Simulation summary

According to PET-OMat-S (machine-learned potential), CuZr (R-3m) has a volume of the unit cell (hexagonal axes) of 109.0 Å³, a number of atoms in the cell of 6 and a volume per atom of 18.17 Å³.
At the r2SCAN level, Al3BC (P63cm) shows a volume of the unit cell (Z = 6) of 360.6 Å³.
According to SevenNet-l3i5 (machine-learned potential), CoFe2Ge2Mn (P3m1) has a volume of the unit cell (Z = 1) of 71.15 Å³ and a volume per atom of 11.86 Å³.
At the vdW-DF3-opt1 level, Cu3In (I4/mmm) shows a volume of the unit cell (Z = 2) of 109.5 Å³.
At the PBE+U level, KMnAsO4 (Pna21) shows a volume of the unit cell (28 atoms) of 482.4 Å³.
According to r2SCAN, N4Nd3Ta (C2/c) has a volume of the unit cell (Z = 4) of 476.8 Å³ and a volume per atom of 14.90 Å³.
According to PBEsol, chalcopyrite-type zinc silicon diphosphide has a volume of the unit cell of 299.7 Å³ and a number of formula units Z of 4.
According to r2SCAN, CaGe2Pd5 (I4/mmm) has a volume of the unit cell of 259.8 Å³, a number of formula units Z of 2 and a volume per atom of 16.24 Å³.
According to r2SCAN, CrCuO6Te (P42nm) has a volume of the unit cell of 185.4 Å³ and a number of atoms in the cell of 18.
According to WC, C3Hf4N (Pm-3m) has a volume of the unit cell (8 atoms) of 96.59 Å³.
At the PBEsol level, CuLa4Ru (Cmmm) shows a volume of the unit cell (12 atoms) of 382.0 Å³.
At the r2SCAN level, NbO4Zr (R-3m) shows a volume of the unit cell (hexagonal axes) of 191.5 Å³, a number of atoms in the cell of 18 and a volume per atom of 10.64 Å³.
According to SevenNet-l3i5 (machine-learned potential), Ta2NbN3 (P-62m) has a volume of the unit cell of 140.5 Å³, a number of atoms in the cell of 12 and a volume per atom of 11.70 Å³.
At the r²SCAN+D3(BJ)-ATM level, BaCdInPt2 (F222) shows a volume of the unit cell of 474.2 Å³ and a number of atoms in the cell of 20.
According to LDA, Cd3MgSe2Te2 (P3m1) has a volume of the unit cell of 239.7 Å³ and a number of atoms in the cell of 8.
At the PET-MAD-S 1.6 (machine-learned potential) level, B2MoTi2 (P4/mbm) shows a volume of the unit cell (Z = 2) of 115.6 Å³.
According to rev-vdW-DF2, ditellurium iodide (C2/m) has a volume of the unit cell (12 atoms) of 441.6 Å³.
At the PBEsol level, Cu2F8Mg (I422) shows a volume of the unit cell (22 atoms) of 252.4 Å³ and a volume per atom of 11.47 Å³.
According to rev-vdW-DF2, ClSSc (Pmmn) has a volume of the unit cell (6 atoms) of 137.7 Å³.
According to PBE, C2PbSi (P-4m2) has a volume of the unit cell of 56.37 Å³, a number of atoms in the cell of 4 and a volume per atom of 14.09 Å³.
At the BEEF-vdW level, AsRb3S11Ta2 (Cc) shows a volume of the unit cell (68 atoms) of 1953 Å³.
At the PET-OMAD-S (machine-learned potential) level, Ru2Si3WZr3 (Amm2) shows a volume of the unit cell of 284.5 Å³ and a number of atoms in the cell of 18.
According to SevenNet-0 (machine-learned potential), As3PSc8Se4 (R-3m) has a volume of the unit cell (hexagonal axes, Z = 3) of 988.4 Å³.
At the PET-MAD-S 1.6 (machine-learned potential) level, AgO2Rh (R-3m) (remark: doubtful: it relaxed to a cell whose proportions differ from the given one's by over 8%) shows a volume of the unit cell (hexagonal axes, Z = 3) of 141.6 Å³.
According to r²SCAN+rVV10, As2K2Pd (Cmcm) has a volume of the unit cell (Z = 4) of 548.4 Å³.
At the r2SCAN level, AlGaGeLaPd (C2) shows a volume of the unit cell of 196.6 Å³ and a number of atoms in the cell of 10.
At the PBEsol level, Rb2S4Sn2Sr (C2/m) shows a volume of the unit cell (18 atoms) of 530.3 Å³.
According to PBE, C2HfZr (P4/mmm) has a volume of the unit cell of 51.20 Å³, a number of formula units Z of 1 and a volume per atom of 12.80 Å³.
According to r2SCAN, B3N6NaSr4 (Im-3m) has a volume of the unit cell of 429.3 Å³, a number of atoms in the cell of 28 and a volume per atom of 15.33 Å³.
According to r²SCAN+rVV10, RuSTe (P213) has a volume of the unit cell (Z = 4) of 219.8 Å³.
According to PBEsol, Sn2Cd3SSe4 (Imm2) has a volume of the unit cell of 590.2 Å³ and a number of formula units Z of 2.
At the LDA level, Ga2SeTe (R3m) shows a volume of the unit cell (hexagonal axes) of 316.6 Å³ and a number of atoms in the cell of 12.